Simulation summary

At the r2SCAN+rVV10 level, Hg3H2As2O8 (C2/c, No. 15) shows a calculated direct band gap with SOC of 2.86 eV.
At the HISS level, Yb2Ni4AsP3 (Amm2, No. 38) shows a mean atomic volume of 14.2 Å^3/atom.
According to r²SCAN, Ca2AlRhO6 (C2/m, No. 12) has an electric field gradient (EFG) Vzz at calcium nuclei of -2.32 ×10²¹ V/m², an EFG asymmetry parameter η at the Ca site of 0.43, a Ca quadrupolar coupling magnitude of 2.29 MHz, a maximum calcium nuclear quadrupole resonance (NQR) frequency of 0.482 MHz, an electric field gradient (EFG) Vzz at aluminum nuclei of 0.21 ×10²¹ V/m² and an EFG asymmetry parameter η at the Al site of 0.88.
According to r²SCAN, Gd2Co7-type Th2Fe7 has a B0 of 116 GPa.